DFT results

When tetragonal SrAu2Si2 [I4/mmm, #139] is calculated with DFT-r2SCAN, the square root of the per-axis mean-square displacement (MSD) of Sr at 298 K is 0.086 Å, the square root of the per-axis mean-square displacement (MSD) of Au at 298 K is 0.107 Å and the square root of the per-axis mean-square displacement (MSD) of Si at 298 K is 0.089 Å.
We ran r2SCAN+U on orthorhombic Ni3(AsO4)2 and found that its square root of the per-axis mean-square displacement (MSD) of Ni at 298 K is 0.067 Å, its square root of the per-axis mean-square displacement (MSD) of As at 298 K is 0.057 Å and its square root of the per-axis mean-square displacement (MSD) of O at 298 K is 0.075 Å.
We ran DFT-r2SCAN on tetragonal SrCuF4 [I4/mcm, #140] and found that its square root of the per-axis mean-square displacement (MSD) of Sr at 298 K is 0.090 Å, its square root of the per-axis mean-square displacement (MSD) of Cu at 298 K is 0.096 Å and its square root of the per-axis mean-square displacement (MSD) of F at 298 K is 0.126 Å.
When trigonal LaAlSi2 [P-3m1, #164] is calculated with DFT-r2SCAN, the square root of the per-axis mean-square displacement (MSD) of La at 298 K is 0.079 Å, the square root of the per-axis mean-square displacement (MSD) of Al at 298 K is 0.088 Å and the square root of the per-axis mean-square displacement (MSD) of Si at 298 K is 0.086 Å.
When CuF3 [Im-3] is calculated with DFT-r2SCAN, the square root of the per-axis mean-square displacement (MSD) of Cu at 298 K is 0.068 Å and the square root of the per-axis mean-square displacement (MSD) of F at 298 K is 0.103 Å.
We ran DFT-r2SCAN on tetragonal Ru2Al3 [I4/mmm, #139] and found that its square root of the per-axis mean-square displacement (MSD) of Ru at 298 K is 0.056 Å and its square root of the per-axis mean-square displacement (MSD) of Al at 298 K is 0.067 Å.
When orthorhombic ZnAlON [Pmc2_1, #26] is calculated with DFT-r2SCAN, the square root of the per-axis mean-square displacement (MSD) of Zn at 298 K is 0.076 Å, the square root of the per-axis mean-square displacement (MSD) of Al at 298 K is 0.062 Å, the square root of the per-axis mean-square displacement (MSD) of O at 298 K is 0.069 Å and the square root of the per-axis mean-square displacement (MSD) of N at 298 K is 0.068 Å.
We ran DFT-r2SCAN on orthorhombic TiW [Cmmm, #65] and found that its square root of the per-axis mean-square displacement (MSD) of Ti at 298 K is 0.076 Å and its square root of the per-axis mean-square displacement (MSD) of W at 298 K is 0.063 Å.